Computed values

Task: estimate the r²SCAN result for Ag4In (Fdd2, #43).
Answer: unscreened plasma energy of free electrons 6.60 eV, plasmonic quality −ε1/ε2 at 633 nm 0.95, sunlight absorbed by an opaque piece 22 %, daylight through a 10 nm film 25 %, width of hyperbolic range 0.00 eV and mean interband ε2 from 800 to 2500 nm 45

Task: estimate the r²SCAN result for ScPt2Zn3 (P6/mmm, #191).
Answer: unscreened plasma energy of free electrons 6.23 eV, least unscreened plasma energy over polarisations 5.06 eV, lowest plasmon 12.38 eV, plasmonic quality −ε1/ε2 at 633 nm 0.75, sunlight absorbed by an opaque piece 37 % and daylight through a 10 nm film 45 %

Task: estimate the r²SCAN result for MgGa2Al3 (C2/m, #12).
Answer: unscreened plasma energy of free electrons 8.52 eV, least unscreened plasma energy over polarisations 8.07 eV, lowest plasmon 14.40 eV, plasmonic quality −ε1/ε2 at 633 nm 1.8, sunlight absorbed by an opaque piece 12 % and daylight through a 10 nm film 9 %

Task: estimate the r²SCAN result for La2Zn4Ga3Al (P-4m2).
Answer: unscreened plasma energy of free electrons 4.76 eV, least unscreened plasma energy over polarisations 4.02 eV, lowest plasmon 13.43 eV, sunlight absorbed by an opaque piece 41 %, daylight through a 10 nm film 19 % and width of hyperbolic range 0.00 eV

Q: What does r²SCAN give for Ir2TaIn (P4/mmm)?
A: The unscreened plasma energy of free electrons is 6.19 eV, the least unscreened plasma energy over polarisations is 5.87 eV, the lowest plasmon is 12.45 eV, the sunlight absorbed by an opaque piece is 41 %, the daylight through a 10 nm film is 18 % and the width of hyperbolic range is 0.00 eV.

Q: What does r2SCAN+rVV10 give for BaPt2BiSb (P21/m, #11)?
A: The unscreened plasma energy of free electrons is 3.94 eV, the least unscreened plasma energy over polarisations is 2.66 eV, the lowest plasmon is 11.94 eV, the plasmonic quality −ε1/ε2 at 633 nm is 0.28, the sunlight absorbed by an opaque piece is 44 % and the daylight through a 10 nm film is 42 %.

Task: estimate the r²SCAN result for Ca2RhIr4B4 (Fmmm, #69).
Answer: unscreened plasma energy of free electrons 3.43 eV, least unscreened plasma energy over polarisations 3.20 eV, lowest plasmon 18.61 eV, sunlight absorbed by an opaque piece 51 %, daylight through a 10 nm film 26 % and width of hyperbolic range 0.00 eV

Q: What does r²SCAN give for Sc4RhZn2Ga (R-3m, #166)?
A: The unscreened plasma energy of free electrons is 3.48 eV, the least unscreened plasma energy over polarisations is 3.26 eV, the lowest plasmon is 13.62 eV, the sunlight absorbed by an opaque piece is 46 %, the daylight through a 10 nm film is 33 % and the width of hyperbolic range is 0.00 eV.

Q: What does r²SCAN give for Pt2InGe2 (C2/m)?
A: The unscreened plasma energy of free electrons is 4.89 eV, the least unscreened plasma energy over polarisations is 4.51 eV, the lowest plasmon is 16.72 eV, the sunlight absorbed by an opaque piece is 44 %, the daylight through a 10 nm film is 18 % and the width of hyperbolic range is 0.00 eV.

Task: estimate the r2SCAN+rVV10 result for Ca5Zn2Bi5 (C2/m, #12).
Answer: unscreened plasma energy of free electrons 2.32 eV, least unscreened plasma energy over polarisations 1.55 eV, lowest plasmon 11.94 eV, sunlight absorbed by an opaque piece 53 %, daylight through a 10 nm film 24 % and width of hyperbolic range 0.00 eV

Q: What does r²SCAN give for BaPtInSn2 (Imm2, #44)?
A: The unscreened plasma energy of free electrons is 4.02 eV, the least unscreened plasma energy over polarisations is 3.72 eV, the lowest plasmon is 11.59 eV, the plasmonic quality −ε1/ε2 at 633 nm is 0.08, the sunlight absorbed by an opaque piece is 41 % and the daylight through a 10 nm film is 26 %.

Q: What does r²SCAN give for YMg6Ag4 (P-6m2, #187)?
A: The unscreened plasma energy of free electrons is 5.37 eV, the least unscreened plasma energy over polarisations is 4.71 eV, the lowest plasmon is 10.34 eV, the plasmonic quality −ε1/ε2 at 633 nm is 0.72, the sunlight absorbed by an opaque piece is 25 % and the daylight through a 10 nm film is 28 %.

Task: estimate the r²SCAN result for HfMnRh2 (P4/mmm, #123).
Answer: unscreened plasma energy of free electrons 3.93 eV, least unscreened plasma energy over polarisations 3.35 eV, lowest plasmon 13.48 eV, sunlight absorbed by an opaque piece 47 %, daylight through a 10 nm film 18 % and width of hyperbolic range 0.00 eV

Q: What does r2SCAN+rVV10 give for Mg7Bi3N2 (Cmmm)?
A: The unscreened plasma energy of free electrons is 3.21 eV, the least unscreened plasma energy over polarisations is 3.05 eV, the lowest plasmon is 13.93 eV, the sunlight absorbed by an opaque piece is 63 %, the daylight through a 10 nm film is 41 % and the width of hyperbolic range is 0.00 eV.

Q: What does r²SCAN give for La3IrPd2Sn3 (P-62m, #189)?
A: The unscreened plasma energy of free electrons is 2.62 eV, the least unscreened plasma energy over polarisations is 2.29 eV, the lowest plasmon is 13.11 eV, the sunlight absorbed by an opaque piece is 51 %, the daylight through a 10 nm film is 24 % and the width of hyperbolic range is 0.00 eV.

Q: What does r2SCAN+rVV10 give for Ba2CaLaS4 (P2/m, #10)?
A: The unscreened plasma energy of free electrons is 3.18 eV, the least unscreened plasma energy over polarisations is 3.01 eV, the lowest plasmon is 1.42 eV, the width of clear window above plasmon is 2.07 eV, the sunlight absorbed by an opaque piece is 70 % and the daylight through a 10 nm film is 93 %.

Q: What does r²SCAN give for Fe3Co (Cmmm, #65)?
A: The unscreened plasma energy of free electrons is 6.46 eV, the least unscreened plasma energy over polarisations is 6.27 eV, the lowest plasmon is 7.07 eV, the plasmonic quality −ε1/ε2 at 633 nm is 0.22, the sunlight absorbed by an opaque piece is 37 % and the daylight through a 10 nm film is 25 %.

Q: What does r²SCAN give for MgRh6Ir (Fm-3m, #225)?
A: The unscreened plasma energy of free electrons is 7.47 eV, the lowest plasmon is 22.06 eV, the plasmonic quality −ε1/ε2 at 633 nm is 1.3, the sunlight absorbed by an opaque piece is 18 %, the daylight through a 10 nm film is 14 % and the mean interband ε2 from 800 to 2500 nm is 77.

Q: What does r²SCAN give for Hf2CuSb3 (P-4m2)?
A: The unscreened plasma energy of free electrons is 3.93 eV, the least unscreened plasma energy over polarisations is 2.17 eV, the lowest plasmon is 17.23 eV, the plasmonic quality −ε1/ε2 at 633 nm is 0.10, the sunlight absorbed by an opaque piece is 48 % and the daylight through a 10 nm film is 33 %.

Task: estimate the r²SCAN result for La2Zn4Ga3Sn (P-4m2, #115).
Answer: unscreened plasma energy of free electrons 4.02 eV, least unscreened plasma energy over polarisations 2.92 eV, lowest plasmon 13.07 eV, plasmonic quality −ε1/ε2 at 633 nm 0.04, sunlight absorbed by an opaque piece 38 % and daylight through a 10 nm film 18 %

Task: estimate the r²SCAN result for Ca4RhIr (C2/c, #15).
Answer: unscreened plasma energy of free electrons 2.66 eV, least unscreened plasma energy over polarisations 2.20 eV, lowest plasmon 8.88 eV, plasmonic quality −ε1/ε2 at 633 nm 0.13, sunlight absorbed by an opaque piece 48 % and daylight through a 10 nm film 36 %

Task: estimate the r²SCAN result for YMg3Ag2 (P6/mmm).
Answer: unscreened plasma energy of free electrons 4.39 eV, least unscreened plasma energy over polarisations 3.73 eV, lowest plasmon 2.93 eV, width of clear window above plasmon 0.00 eV, plasmonic quality −ε1/ε2 at 633 nm 0.54 and sunlight absorbed by an opaque piece 31 %

Q: What does r²SCAN give for SrIr2Al5 (Immm, #71)?
A: The unscreened plasma energy of free electrons is 4.73 eV, the least unscreened plasma energy over polarisations is 4.21 eV, the lowest plasmon is 16.05 eV, the plasmonic quality −ε1/ε2 at 633 nm is 0.70, the sunlight absorbed by an opaque piece is 38 % and the daylight through a 10 nm film is 40 %.

Task: estimate the r²SCAN result for BaY4In5 (P4/mmm, #123).
Answer: unscreened plasma energy of free electrons 3.46 eV, least unscreened plasma energy over polarisations 2.17 eV, lowest plasmon 11.69 eV, plasmonic quality −ε1/ε2 at 633 nm 0.16, sunlight absorbed by an opaque piece 41 % and daylight through a 10 nm film 21 %

Task: estimate the r²SCAN result for PtZnAl2 (Cmcm, #63).
Answer: unscreened plasma energy of free electrons 5.36 eV, least unscreened plasma energy over polarisations 4.85 eV, lowest plasmon 17.69 eV, plasmonic quality −ε1/ε2 at 633 nm 0.14, sunlight absorbed by an opaque piece 40 % and daylight through a 10 nm film 23 %

Q: What does r²SCAN give for Ca2AgGa7 (P-4m2, #115)?
A: The unscreened plasma energy of free electrons is 4.89 eV, the least unscreened plasma energy over polarisations is 2.38 eV, the lowest plasmon is 13.19 eV, the plasmonic quality −ε1/ε2 at 633 nm is 0.01, the sunlight absorbed by an opaque piece is 38 % and the daylight through a 10 nm film is 16 %.

Q: What does r²SCAN give for Y3Pd3InAl2 (Amm2, #38)?
A: The unscreened plasma energy of free electrons is 4.25 eV, the least unscreened plasma energy over polarisations is 3.44 eV, the lowest plasmon is 13.17 eV, the plasmonic quality −ε1/ε2 at 633 nm is 0.06, the sunlight absorbed by an opaque piece is 42 % and the daylight through a 10 nm film is 31 %.

Task: estimate the r²SCAN result for Y2ScAlN (P4/mmm, #123).
Answer: unscreened plasma energy of free electrons 3.13 eV, lowest plasmon 0.67 eV, interband onset 0.70 eV, width of clear window above plasmon 0.03 eV, sunlight absorbed by an opaque piece 51 % and daylight through a 10 nm film 20 %

Q: What does r²SCAN give for SrCa2AuN (P4/mmm, #123)?
A: The unscreened plasma energy of free electrons is 3.34 eV, the lowest plasmon is 6.42 eV, the sunlight absorbed by an opaque piece is 55 %, the daylight through a 10 nm film is 73 %, the width of hyperbolic range is 0.00 eV and the mean interband ε2 from 800 to 2500 nm is 13.

Q: What does r²SCAN give for Sc2PtGa2 (P4/mbm, #127)?
A: The unscreened plasma energy of free electrons is 3.51 eV, the least unscreened plasma energy over polarisations is 2.41 eV, the lowest plasmon is 13.54 eV, the sunlight absorbed by an opaque piece is 47 %, the daylight through a 10 nm film is 25 % and the width of hyperbolic range is 0.00 eV.

Q: What does r²SCAN give for W2Ru3Os3 (Pm, #6)?
A: The unscreened plasma energy of free electrons is 5.75 eV, the least unscreened plasma energy over polarisations is 4.81 eV, the sunlight absorbed by an opaque piece is 36 %, the daylight through a 10 nm film is 14 %, the width of hyperbolic range is 0.00 eV and the mean interband ε2 from 800 to 2500 nm is 47.

Q: What does r²SCAN give for B2 LaHg?
A: The unscreened plasma energy of free electrons is 4.82 eV, the lowest plasmon is 7.50 eV, the plasmonic quality −ε1/ε2 at 633 nm is 0.33, the sunlight absorbed by an opaque piece is 36 %, the daylight through a 10 nm film is 29 % and the mean interband ε2 from 800 to 2500 nm is 32.